Computed values

Crystal, Space group, Theory, Total magnetization per formula unit [μ_B]
LuCu2ScS4, Pmc21, DFT (r2SCAN), 0.00
Ni4RbSn6, Fddd, DFT (PBE), 0.00